The (10-10) face of BaPt3 (R-3m) (5.2 Å film) was studied in DFT (r2SCAN), where its surface energy equals 1.3 J/m2.
The (010) face of fergusonite LuNbO4 (C2/c) (terminated by 2 O, with Lu beneath) was studied in DFT (r2SCAN), where its outer atoms move out from slab middle (O) equals -0.03 Å.
Within hybrid DFT (HSE06), BaAuIn2Si (I4mm) is found to have a computed band gap of 0.0 eV.
CrMo2Si (Ama2) was studied in DFT (r2SCAN), where its mean distance from Cr to its 14 nearest neighbours equals 2.766 Å.
Within DFT (r2SCAN), Ba7Pd(BO3)6 (R-3) (at 600 K) is found to have a frequency below which heat is carried in 100 nm grains (50%) of 41 cm-1 and a frequency below which heat is carried in 100 nm grains (90%) of 122 cm-1.
Within DFT (r2SCAN), HfZrTiNi2Pd2As4 (Pm) is found to have a volume of 17 Å³/atom.
Within r2SCAN with HSE06 band edges, interstitial Ba in Ba2TiO4 (P21/c) (remark: further charges may be stable) is found to have a transition level above valence band (+2/+1) of 4.20 eV and a transition level below conduction band (+2/+1) of 1.53 eV.
Within r2SCAN+DMFT at 600 K with a fixed double counting, Zr3NbC4 (R-3m) is found to have a magnetic ions' share of the states at the poorer edge of the gap by DMFT, taken as 0 if there is no gap or a wide band sets it of 0.00 %.
TaMnIrPt (Pmmm) was studied in r2SCAN+SOC, where its orbital moments (spins along c, Pt) equals 0.012 μB.
ZrAg2Zn3 (P4/mmm) was studied in DFT (r2SCAN), where its mean Bader charge (Zr) equals 1.03 e, its mean Bader charge (Ag) equals -0.32 e and its mean Bader charge (Zn) equals -0.13 e.
Within DFT (r2SCAN), Sr2ZnSeO6 (Fm-3m) is found to have a formation energy of -2.0 eV/atom.
Within r2SCAN+rVV10, GaSbO3 (R-3) is found to have a quadrupole coupling size (Sb) of 465 MHz, a highest NQR line (Sb) of 140 MHz, a field gradient Vzz (O) of 8.70 ×10²¹ V/m², a field gradient's asymmetry (O) of 0.91, a quadrupole coupling size (O) of 5.39 MHz and a highest NQR line (O) of 1.45 MHz.